DFT results

r2SCAN meta-GGA gives strontium metagermanate (SrGeO3) (space group C2/c, no. 15) (600 K) an ω at 50% κph accumulation (100 nm grains) of 69 cm-1 and an ω at 90% κph accumulation (100 nm grains) of 427 cm-1. r2SCAN meta-GGA predicts that MgCr2SnSe6 (space group R3, no. 146) (300 K) has an ω at 50% κph accumulation (100 nm grains) of 54 cm-1 and an ω at 90% κph accumulation (100 nm grains) of 128 cm-1. r2SCAN+U predicts that CoCrWO6 (space group P42nm) (at 300 K) has an ω at 50% κph accumulation (100 nm grains) of 114 cm-1 and an ω at 90% κph accumulation (100 nm grains) of 293 cm-1. r2SCAN+rVV10 predicts that ordered Ba0.2Sr0.8S (space group Immm, no. 71) (600 K) has an ω at 50% κph accumulation (100 nm grains) of 70 cm-1 and an ω at 90% κph accumulation (100 nm grains) of 138 cm-1. r2SCAN+rVV10 predicts that indium oxide chloride (InOCl) (space group Pmmn, no. 59) (600 K) has an ω at 50% κph accumulation (100 nm grains) of 79 cm-1 and an ω at 90% κph accumulation (100 nm grains) of 370 cm-1. r2SCAN+rVV10 predicts that Mn2VS6 (space group C2/m, no. 12) (300 K) has an ω at 50% κph accumulation (100 nm grains) of 62 cm-1 and an ω at 90% κph accumulation (100 nm grains) of 169 cm-1. r2SCAN meta-GGA predicts that TaMnCoGa (space group F-43m, no. 216) (300 K) has an ω at 50% κph accumulation (100 nm grains) of 111 cm-1 and an ω at 90% κph accumulation (100 nm grains) of 222 cm-1. r2SCAN+rVV10 predicts that SnB2O3F2 (space group P31m, no. 157) (600 K) has an ω at 50% κph accumulation (100 nm grains) of 143 cm-1 and an ω at 90% κph accumulation (100 nm grains) of 681 cm-1. r2SCAN+rVV10 predicts that samarium tribromide (SmBr3) (space group Cmcm, no. 63) (300 K) has an ω at 50% κph accumulation (100 nm grains) of 48 cm-1 and an ω at 90% κph accumulation (100 nm grains) of 123 cm-1. r2SCAN meta-GGA gives Ba4Cu3SnO9 (space group Pm-3n) (at 600 K) an ω at 50% κph accumulation (100 nm grains) of 62 cm-1 and an ω at 90% κph accumulation (100 nm grains) of 196 cm-1. r2SCAN+rVV10 gives Sr3Ge2P4 (space group P21/c, no. 14) (600 K) an ω at 50% κph accumulation (100 nm grains) of 52 cm-1 and an ω at 90% κph accumulation (100 nm grains) of 96 cm-1. r2SCAN+rVV10 predicts that BaIn2As2 (space group P2/m, no. 10) (300 K) has an ω at 50% κph accumulation (100 nm grains) of 49 cm-1 and an ω at 90% κph accumulation (100 nm grains) of 96 cm-1. r2SCAN meta-GGA predicts that potassium neodymium double tungstate (KNdW2O8) (space group C2/m, no. 12) (300 K) has an ω at 50% κph accumulation (100 nm grains) of 53 cm-1 and an ω at 90% κph accumulation (100 nm grains) of 243 cm-1. r2SCAN meta-GGA gives NaTbGeO4 (space group Pnma, no. 62) (600 K) an ω at 50% κph accumulation (100 nm grains) of 63 cm-1 and an ω at 90% κph accumulation (100 nm grains) of 217 cm-1. r2SCAN+rVV10 gives TlNbOBr4 (space group C2, no. 5) (300 K) an ω at 50% κph accumulation (100 nm grains) of 220 cm-1 and an ω at 90% κph accumulation (100 nm grains) of 811 cm-1. r2SCAN meta-GGA predicts that BaAs2O6 (space group C2/c, no. 15) (600 K) has an ω at 50% κph accumulation (100 nm grains) of 68 cm-1 and an ω at 90% κph accumulation (100 nm grains) of 359 cm-1. r2SCAN meta-GGA gives Rb2Tl2PdO6 (space group C2/m, no. 12) (600 K) an ω at 50% κph accumulation (100 nm grains) of 52 cm-1 and an ω at 90% κph accumulation (100 nm grains) of 225 cm-1. r2SCAN+U gives CrSnO(BO3) (space group Pnma, no. 62) (300 K) an ω at 50% κph accumulation (100 nm grains) of 70 cm-1 and an ω at 90% κph accumulation (100 nm grains) of 237 cm-1. r2SCAN meta-GGA predicts that CuMgO2 (space group I41/amd, no. 141) (600 K) has an ω at 50% κph accumulation (100 nm grains) of 139 cm-1 and an ω at 90% κph accumulation (100 nm grains) of 403 cm-1. r2SCAN meta-GGA predicts that niobium(IV) diphosphate (NbP2O7) (space group P21, no. 4) (600 K) has an ω at 50% κph accumulation (100 nm grains) of 68 cm-1 and an ω at 90% κph accumulation (100 nm grains) of 355 cm-1. r2SCAN+rVV10 gives Cs2Pt3Se4 (space group Fmmm, no. 69) (300 K) an ω at 50% κph accumulation (100 nm grains) of 41 cm-1 and an ω at 90% κph accumulation (100 nm grains) of 92 cm-1. r2SCAN meta-GGA predicts that CeMnAsO (space group P4/nmm, no. 129) (600 K) has an ω at 50% κph accumulation (100 nm grains) of 73 cm-1 and an ω at 90% κph accumulation (100 nm grains) of 311 cm-1. r2SCAN meta-GGA predicts that Nd3NiGaS7 (space group P63, no. 173) (300 K) has an ω at 50% κph accumulation (100 nm grains) of 43 cm-1 and an ω at 90% κph accumulation (100 nm grains) of 109 cm-1. r2SCAN meta-GGA predicts that Cd2(SeO3)F2 (space group Pnma, no. 62) (300 K) has an ω at 50% κph accumulation (100 nm grains) of 40 cm-1 and an ω at 90% κph accumulation (100 nm grains) of 173 cm-1. r2SCAN+rVV10 gives Ta2Sb2S7 (space group Imm2) (at 300 K) an ω at 50% κph accumulation (100 nm grains) of 53 cm-1 and an ω at 90% κph accumulation (100 nm grains) of 113 cm-1. r2SCAN meta-GGA predicts that Bi2MgO4 (space group C2/m, no. 12) (300 K) has an ω at 50% κph accumulation (100 nm grains) of 65 cm-1 and an ω at 90% κph accumulation (100 nm grains) of 269 cm-1. r2SCAN+rVV10 predicts that Sc4GeTe4 (space group C2/m, no. 12) (300 K) has an ω at 50% κph accumulation (100 nm grains) of 60 cm-1 and an ω at 90% κph accumulation (100 nm grains) of 128 cm-1. r2SCAN+U+rVV10 predicts that CoMn3O8 (space group R-3m, no. 166) (600 K) has an ω at 50% κph accumulation (100 nm grains) of 165 cm-1 and an ω at 90% κph accumulation (100 nm grains) of 326 cm-1. r2SCAN meta-GGA predicts that Ru2O5 (space group C2/m) (at 600 K) has an ω at 50% κph accumulation (100 nm grains) of 100 cm-1 and an ω at 90% κph accumulation (100 nm grains) of 254 cm-1. r2SCAN meta-GGA gives CuTaO3 (space group C2/m) (at 300 K) an ω at 50% κph accumulation (100 nm grains) of 43 cm-1 and an ω at 90% κph accumulation (100 nm grains) of 226 cm-1. r2SCAN meta-GGA gives Co2GeS4 (space group Fd-3m, no. 227) (300 K) an ω at 50% κph accumulation (100 nm grains) of 90 cm-1 and an ω at 90% κph accumulation (100 nm grains) of 203 cm-1. r2SCAN meta-GGA gives Sr2SnSe3F2 (space group Pnma, no. 62) (300 K) an ω at 50% κph accumulation (100 nm grains) of 42 cm-1 and an ω at 90% κph accumulation (100 nm grains) of 213 cm-1.